DFT results

Within r2SCAN, Sm2Sn2O7(110) [Fd-3m, #227] (on: anion) is found to have an anion-site hydrogen adsorption energy ΔE_ads of -1.39 eV.

YBiMg2O6(11-20) [R3, #146] (on: anion) was studied in r2SCAN, where its anion-site hydrogen adsorption energy ΔE_ads equals -2.57 eV.

Y3VO6(110) [Cmc21, #36] (on: anion) was studied in r2SCAN+U, where its anion-site hydrogen adsorption energy ΔE_ads equals 0.90 eV.